According to DFT (r2SCAN), tetragonal InSe (space group I4/mmm) has a unit cell volume of 200.3 Å³ and a number of formula units Z of 4. At the DFT-PBEsol level, Fe5Pt3PdNi (space group P4mm) shows a unit cell volume of 128.9 Å³, a number of atoms in the cell of 10 and a volume per atom of 12.89 Å³.